Simulation summary

PET-OMat-S (machine-learned potential) predicts that rhombohedral SrNaP (space group R-3m) (remark: without LO-TO splitting) has a highest phonon wavenumber at q = 0 (without LO–TO splitting) of 255 1/cm. HSE06 predicts that fluorite-type nickel disilicide (sheared by +2.25% between the [110] and [001] axes) (remark: without LO-TO splitting) has a highest phonon wavenumber at q = 0 (without LO–TO splitting) of 343 1/cm. r²SCAN gives trigonal RaTlIO6 (space group P312) (remark: without LO-TO splitting) a highest phonon wavenumber at q = 0 (without LO–TO splitting) of 684 1/cm. PET-OMat-S (machine-learned potential) gives tetragonal RhIr2Fe (space group I-4m2) (remark: without LO-TO splitting) a highest phonon wavenumber at q = 0 (without LO–TO splitting) of 218 1/cm.